Formula & Symmetry & Functional & Result \\
\hline
S & P3_221, trigonal & r2SCAN+rVV10 and r2SCAN & Froehlich coupling parameter of the electron polaron 0.040; Eb (electron polaron) 1.0 meV; electron-polaron mass m_pol 0.63 mₑ; hole–LO-phonon Fröhlich coupling αh 0.058; polaron binding energy Ep (holes) 1.5 meV; m* (hole polaron) 1.5 mₑ \\
Li4Ga3Si3O12Br & P-43n & DFT-r2SCAN & Froehlich coupling parameter of the electron polaron 2.11; Eb (electron polaron) 149 meV; electron-polaron mass m_pol 0.74 mₑ; mean energy of the longitudinal polar phonons 68 meV \\
Ni4Zr2HfSb4 & I-42m, tetragonal & DFT-r2SCAN & Froehlich coupling parameter of the electron polaron 0.219; Eb (electron polaron) 6.6 meV; electron-polaron mass m_pol 0.92 mₑ; mean energy of the longitudinal polar phonons 30 meV \\
monoclinic PbSeO4 & - & DFT-r2SCAN & Froehlich coupling parameter of the electron polaron 3.72; Eb (electron polaron) 133 meV; electron-polaron mass m_pol 1.6 mₑ; hole–LO-phonon Fröhlich coupling αh 8.40; mean energy of the longitudinal polar phonons 34 meV \\
KNdTe2 & R-3m & r2SCAN+rVV10 and r2SCAN & Froehlich coupling parameter of the electron polaron 1.61; Eb (electron polaron) 33 meV; electron-polaron mass m_pol 0.65 mₑ; hole–LO-phonon Fröhlich coupling αh 1.58; polaron binding energy Ep (holes) 32 meV; m* (hole polaron) 0.67 mₑ \\
K3LaAs2O8 & P2_1, monoclinic & DFT-r2SCAN & Froehlich coupling parameter of the electron polaron 3.36; Eb (electron polaron) 153 meV; electron-polaron mass m_pol 1.1 mₑ; mean energy of the longitudinal polar phonons 43 meV \\
Pb2Ti4O9F2 & C2/m & DFT-r2SCAN & Froehlich coupling parameter of the electron polaron 4.36; Eb (electron polaron) 318 meV; hole–LO-phonon Fröhlich coupling αh 4.49; polaron binding energy Ep (holes) 329 meV; mean energy of the longitudinal polar phonons 69 meV \\